r2SCAN gives V2Ni3Pt4 (C2/m, No. 12) an elastic constant (C44) of 147 GPa, an elastic constant (C55) of 97.9 GPa, an elastic constant (C66) of 149 GPa, an elastic constant (C15) of 30.7 GPa, an elastic constant (C25) of 6.5 GPa and an elastic constant (C35) of -43.5 GPa.

r2SCAN+rVV10 predicts that BaTeSe3 (Pnma) has an elastic constant (C11) of 39.9 GPa, an elastic constant (C12) of 12.0 GPa, an elastic constant (C13) of 22.3 GPa, an elastic constant (C22) of 67.1 GPa, an elastic constant (C23) of 19.8 GPa and an elastic constant (C33) of 49.7 GPa.

r2SCAN predicts that ordered Cd0.25Zn0.75O (P3m1, No. 156) has an elastic constant (C11) of 175 GPa, an elastic constant (C12) of 108 GPa, an elastic constant (C13) of 106 GPa, an elastic constant (C33) of 220 GPa, an elastic constant (C44) of 23.0 GPa and an elastic constant (C14) of -1.4 GPa.

r2SCAN gives RbCO2N5 (Cc, No. 9) an elastic constant (C46) of 3.8 GPa.

r2SCAN predicts that Ca3Zn4Ga2 (C2/m) has an elastic constant (C44) of 42.7 GPa, an elastic constant (C55) of 25.7 GPa, an elastic constant (C66) of 42.6 GPa, an elastic constant (C15) of -16.7 GPa, an elastic constant (C25) of 0.5 GPa and an elastic constant (C35) of -17.8 GPa.

r2SCAN predicts that Zr4AgZn3 (P4/mmm, No. 123) has an elastic constant (C11) of 159 GPa, an elastic constant (C12) of 70.1 GPa, an elastic constant (C13) of 109 GPa, an elastic constant (C33) of 126 GPa, an elastic constant (C44) of 56.3 GPa and an elastic constant (C66) of 7.4 GPa.

r2SCAN predicts that NbNiRh (Amm2, No. 38) has an elastic constant (C44) of 96.1 GPa, an elastic constant (C55) of 47.6 GPa and an elastic constant (C66) of 100 GPa.

r2SCAN gives NaAl(CO3)(OH)2 (Imma, No. 74) an elastic constant (C11) of 197 GPa, an elastic constant (C12) of 19.7 GPa, an elastic constant (C13) of 26.9 GPa, an elastic constant (C22) of 73.5 GPa, an elastic constant (C23) of 53.8 GPa and an elastic constant (C33) of 105 GPa.

r2SCAN+rVV10 predicts that PdC10N2H10Cl2 (P-1, No. 2) has an elastic constant (C24) of 0.7 GPa, an elastic constant (C25) of -3.1 GPa, an elastic constant (C26) of -5.7 GPa, an elastic constant (C34) of 0.6 GPa, an elastic constant (C35) of -1.5 GPa and an elastic constant (C36) of 0.7 GPa.

r2SCAN gives Y2AgP2O (C2/m, No. 12) an elastic constant (C44) of 48.9 GPa, an elastic constant (C55) of 40.1 GPa, an elastic constant (C66) of 27.3 GPa, an elastic constant (C15) of 3.4 GPa, an elastic constant (C25) of 2.6 GPa and an elastic constant (C35) of -3.0 GPa.

r2SCAN predicts that TiMnFe (Imma, No. 74) has an elastic constant (C11) of 193 GPa, an elastic constant (C12) of 48.2 GPa, an elastic constant (C13) of 78.2 GPa, an elastic constant (C22) of 290 GPa, an elastic constant (C23) of 83.6 GPa and an elastic constant (C33) of 244 GPa.

r2SCAN+U predicts that Mn5Cr4O12 (P-1, No. 2) has an elastic constant (C24) of -0.1 GPa, an elastic constant (C25) of 6.4 GPa, an elastic constant (C26) of 2.7 GPa, an elastic constant (C34) of 1.5 GPa, an elastic constant (C35) of -0.8 GPa and an elastic constant (C36) of -1.1 GPa.

r2SCAN predicts that LaCoGa2 (Cmmm) has an elastic constant (C44) of 39.7 GPa, an elastic constant (C55) of 35.6 GPa and an elastic constant (C66) of 47.4 GPa.

r2SCAN+U predicts that Mg2FeTaO6 (P21/m, No. 11) has an elastic constant (C46) of 5.2 GPa.

r2SCAN gives Mn5B6 (Cmmm) an elastic constant (C44) of 186 GPa, an elastic constant (C55) of 205 GPa and an elastic constant (C66) of 206 GPa.

r2SCAN predicts that TlInS2 (R-3m, No. 166) has an elastic constant (C11) of 91.9 GPa, an elastic constant (C12) of 38.8 GPa, an elastic constant (C13) of 34.8 GPa, an elastic constant (C33) of 87.1 GPa, an elastic constant (C44) of 25.4 GPa and an elastic constant (C14) of 6.3 GPa.

r2SCAN+rVV10 and r2SCAN gives Cd2ZnTe2Se (Cmc21) an elastic constant (C11) of 74.3 GPa, an elastic constant (C12) of 41.4 GPa, an elastic constant (C13) of 32.8 GPa, an elastic constant (C22) of 73.1 GPa, an elastic constant (C23) of 32.0 GPa and an elastic constant (C33) of 85.6 GPa.

r2SCAN predicts that Ti3ZnO (Cmcm, No. 63) has an elastic constant (C44) of 79.4 GPa, an elastic constant (C55) of 112 GPa and an elastic constant (C66) of 136 GPa.

r2SCAN predicts that Ni3Ir8 (C2/m, No. 12) has an elastic constant (C44) of 210 GPa, an elastic constant (C55) of 159 GPa, an elastic constant (C66) of 211 GPa, an elastic constant (C15) of -34.4 GPa, an elastic constant (C25) of 1.8 GPa and an elastic constant (C35) of 46.0 GPa.

r2SCAN+rVV10 predicts that C7H5LaO7S (P-1, No. 2) has an elastic constant (C24) of 4.1 GPa, an elastic constant (C25) of 3.7 GPa, an elastic constant (C26) of -1.7 GPa, an elastic constant (C34) of 8.5 GPa, an elastic constant (C35) of 15.5 GPa and an elastic constant (C36) of 7.5 GPa.

r2SCAN+U and HSE06 gives FeGa2(PO4)3 (C2, No. 5) an elastic constant (C44) of 29.4 GPa, an elastic constant (C55) of 31.2 GPa, an elastic constant (C66) of 18.6 GPa, an elastic constant (C15) of 4.2 GPa, an elastic constant (C25) of -3.1 GPa and an elastic constant (C35) of -1.5 GPa.

r2SCAN+U gives TiO (P1, No. 1) an elastic constant (C44) of 120 GPa, an elastic constant (C55) of 125 GPa, an elastic constant (C66) of 115 GPa, an elastic constant (C14) of -4.2 GPa, an elastic constant (C15) of -8.2 GPa and an elastic constant (C16) of 15.5 GPa.

r2SCAN predicts that Sr2CuP2 (C2/m) has an elastic constant (C46) of -1.2 GPa.

r2SCAN+rVV10 predicts that ErCl3 (C2/m, No. 12) has an elastic constant (C46) of -1.0 GPa.

r2SCAN gives Ti4IrZn (P4/mmm, No. 123) an elastic constant (C11) of 264 GPa, an elastic constant (C12) of 91.3 GPa, an elastic constant (C13) of 123 GPa, an elastic constant (C33) of 172 GPa, an elastic constant (C44) of 120 GPa and an elastic constant (C66) of 80.6 GPa.

r2SCAN+U predicts that Na2Ti3Cl8 (C2/m, No. 12) has an elastic constant (C46) of -1.7 GPa.

r2SCAN+U gives MnSc2CrO6 (P21/c) an elastic constant (C46) of -0.9 GPa.

r2SCAN predicts that Sc2SiP (Cmcm, No. 63) has an elastic constant (C11) of 185 GPa, an elastic constant (C12) of 52.5 GPa, an elastic constant (C13) of 72.8 GPa, an elastic constant (C22) of 202 GPa, an elastic constant (C23) of 34.2 GPa and an elastic constant (C33) of 198 GPa.

r2SCAN predicts that VCrNiIr (Pmmm, No. 47) has an elastic constant (C11) of 286 GPa, an elastic constant (C12) of 169 GPa, an elastic constant (C13) of 182 GPa, an elastic constant (C22) of 266 GPa, an elastic constant (C23) of 140 GPa and an elastic constant (C33) of 370 GPa.

r2SCAN predicts that WCo3 (I4/mmm, No. 139) has an elastic constant (C11) of 381 GPa, an elastic constant (C12) of 223 GPa, an elastic constant (C13) of 202 GPa, an elastic constant (C33) of 416 GPa, an elastic constant (C44) of 187 GPa and an elastic constant (C66) of 212 GPa.

r2SCAN predicts that Ca8Au2N3 (C2/m) has an elastic constant (C11) of 83.7 GPa, an elastic constant (C12) of 20.5 GPa, an elastic constant (C13) of 31.9 GPa, an elastic constant (C22) of 80.1 GPa, an elastic constant (C23) of 37.5 GPa and an elastic constant (C33) of 82.3 GPa.

r2SCAN gives SrMg5Sn2 (Immm) an elastic constant (C44) of 25.0 GPa, an elastic constant (C55) of 33.1 GPa and an elastic constant (C66) of 24.7 GPa.